First-principles data

PET-OMat-S (machine-learned potential) predicts that FeCo2NiPd (space group P-1, triclinic) has a Voigt–Reuss–Hill shear modulus of 67.66 GPa, an isotropic Young's modulus in the Voigt–Reuss–Hill (VRH) scheme of 177.3 GPa, a maximum zone-centre vibrational frequency of the computational cell of 269.0 1/cm, an alloy formation enthalpy from the C2/m parent compounds FeCo2Ni2 and FeCo2Pd2 of 8.905 meV atom⁻¹, a Poisson's ratio ν_H in the Hill approximation of 0.310 and a longitudinal wave velocity of the polycrystalline aggregate of 5.123 km s⁻¹.

PET-MAD-S 1.6 (machine-learned potential) predicts that Y6Cd2AlIn3 (space group I4mm) has a Voigt–Reuss–Hill shear modulus of 24.42 GPa, an isotropic Young's modulus in the Voigt–Reuss–Hill (VRH) scheme of 64.28 GPa, an elastic stiffness constant C11 of 106.3 GPa, an elastic stiffness constant C12 of 17.54 GPa, an elastic stiffness constant C13 of 51.85 GPa and an elastic stiffness constant C33 of 68.91 GPa.

MACE-MPA-0 (machine-learned potential) predicts that Rb2KTa2NbO9 (space group P3m1, trigonal) has a Voigt–Reuss–Hill shear modulus of 34.94 GPa, an isotropic Young's modulus in the Voigt–Reuss–Hill (VRH) scheme of 93.74 GPa, an elastic stiffness constant C11 of 200.9 GPa, an elastic stiffness constant C12 of 66.27 GPa, an elastic stiffness constant C13 of 35.91 GPa and an elastic stiffness constant C33 of 210.3 GPa.

PET-OMat-S (machine-learned potential) predicts that Mg4Zn4Se7Te (space group P3m1, trigonal) has a Voigt–Reuss–Hill shear modulus of 18.74 GPa, an isotropic Young's modulus in the Voigt–Reuss–Hill (VRH) scheme of 49.64 GPa, an elastic stiffness constant C11 of 72.73 GPa, an elastic stiffness constant C12 of 35.23 GPa, an elastic stiffness constant C13 of 30.13 GPa and an elastic stiffness constant C33 of 87.46 GPa.

PET-OMat-S (machine-learned potential) gives ScCoIr2B2 (space group Cccm, orthorhombic) a Voigt–Reuss–Hill shear modulus of 109.7 GPa, an isotropic Young's modulus in the Voigt–Reuss–Hill (VRH) scheme of 286.0 GPa, a maximum zone-centre vibrational frequency of the computational cell of 806.5 1/cm, a Poisson's ratio ν_H in the Hill approximation of 0.303, a longitudinal wave velocity of the polycrystalline aggregate of 5.805 km s⁻¹ and a polycrystalline shear wave velocity of 3.084 km s⁻¹.

EAM (force field) gives CoNiPt2 (space group Pmm2, orthorhombic) a Voigt–Reuss–Hill shear modulus of 60.98 GPa, an isotropic Young's modulus in the Voigt–Reuss–Hill (VRH) scheme of 167.7 GPa, a maximum zone-centre vibrational frequency of the computational cell of 245.1 1/cm, a configurational energy relative to the ordered Pmmm structure containing 17% unlike pairs of 0.157 meV atom⁻¹, a Poisson's ratio ν_H in the Hill approximation of 0.375 and a longitudinal wave velocity of the polycrystalline aggregate of 4.295 km s⁻¹.

PET-MAD-S 1.6 (machine-learned potential) gives VZr5C6 (space group C2/m, monoclinic) a Voigt–Reuss–Hill shear modulus of 158.2 GPa, an isotropic Young's modulus in the Voigt–Reuss–Hill (VRH) scheme of 383.5 GPa, a Poisson's ratio ν_H in the Hill approximation of 0.212, a longitudinal wave velocity of the polycrystalline aggregate of 8.187 km s⁻¹, a polycrystalline shear wave velocity of 4.947 km s⁻¹ and a Θ_D (elastic) of 703.5 K.

SevenNet-l3i5 (machine-learned potential) predicts that Sr2Ni3 (space group P-3m1, trigonal) has a Voigt–Reuss–Hill shear modulus of 21.94 GPa, an isotropic Young's modulus in the Voigt–Reuss–Hill (VRH) scheme of 58.31 GPa, an elastic stiffness constant C11 of 124.8 GPa, an elastic stiffness constant C12 of 68.49 GPa, an elastic stiffness constant C13 of 12.38 GPa and an elastic stiffness constant C33 of 95.64 GPa.

SevenNet-l3i5 (machine-learned potential) predicts that Sr3ZrFe2O9 (space group P4/mmm, tetragonal) has a Voigt–Reuss–Hill shear modulus of 69.97 GPa, an isotropic Young's modulus in the Voigt–Reuss–Hill (VRH) scheme of 179.4 GPa, an elastic stiffness constant C11 of 244.2 GPa, an elastic stiffness constant C12 of 91.93 GPa, an elastic stiffness constant C13 of 80.70 GPa and an elastic stiffness constant C33 of 239.8 GPa.

PET-MAD-S 1.6 (machine-learned potential) predicts that BeAg2SnSe4 (space group I-42m) has a Voigt–Reuss–Hill shear modulus of 19.33 GPa, an isotropic Young's modulus in the Voigt–Reuss–Hill (VRH) scheme of 51.66 GPa, an elastic stiffness constant C11 of 63.76 GPa, an elastic stiffness constant C12 of 46.15 GPa, an elastic stiffness constant C13 of 42.72 GPa and an elastic stiffness constant C33 of 85.24 GPa.

PET-OMAD-S (machine-learned potential) gives ordered Sc0.5Al0.5N (space group R-3m, rhombohedral) a Voigt–Reuss–Hill shear modulus of 161.7 GPa, an isotropic Young's modulus in the Voigt–Reuss–Hill (VRH) scheme of 390.5 GPa, an elastic stiffness constant C11 of 456.6 GPa, an elastic stiffness constant C12 of 117.9 GPa, an elastic stiffness constant C13 of 86.84 GPa and an elastic stiffness constant C33 of 508.4 GPa.

PBEsol gives K2SrCd2S4 (space group C2/m, monoclinic) a Voigt–Reuss–Hill shear modulus of 12.31 GPa, an isotropic Young's modulus in the Voigt–Reuss–Hill (VRH) scheme of 31.86 GPa, a maximum zone-centre vibrational frequency of the computational cell of 296.7 1/cm, a Poisson's ratio ν_H in the Hill approximation of 0.294, a longitudinal wave velocity of the polycrystalline aggregate of 3.429 km s⁻¹ and a polycrystalline shear wave velocity of 1.853 km s⁻¹.